Within r2SCAN+U, BiCr(SeO3)3 [P212121] is found to have a maximum spin moment within an atomic sphere of 2.42 μ_B, a mean spin-splitting energy over the uppermost 1 eV of the occupied bands of 0.004 eV, an average spin splitting in the lowest 1 eV of unoccupied states of 0.012 eV and a ΔE (lowest non-altermagnetic order minus lowest altermagnetic order) of 0.2 meV per magnetic atom.
Within r2SCAN+rVV10, K2HgAuCl6 [C2/m] is found to have a maximum spin moment within an atomic sphere of 0.39 μ_B.